Computed values

When indium vacancy hopping in In3GaSb4 [P-43m] (ion charge: 3, path: the easiest) is calculated with HSE06 on a learned potential's paths, the migration barrier Em is 1.51 eV.
When sulvanite-type copper tantalum telluride is calculated with r2SCAN+rVV10 and r2SCAN, the maximum squared thickness-shear coupling factor is 0.4 %, the maximum effective transverse piezoelectric stress constant of a clamped thin film is 0.10 C m⁻² and the maximum harvesting FOM (e31,f)²/(ε_0ε_r) is 0.1 GPa.
We ran r2SCAN with HSE06 band edges on K_{Ba} in Ba4B2ON4 [Cmce] (site (0, 0.19, 0.31), multiplicity 8, Wyckoff letter f) (remark: further charges may be stable) and found that its unpaired-electron count n_unp at a net charge of 0 is 1 and its unpaired-electron count n_unp at a net charge of -1 is 0.00.
When V12Au3Ge [Pmmm] is calculated with r2SCAN meta-GGA, the density of states at the Fermi energy is 0.89 per eV per atom.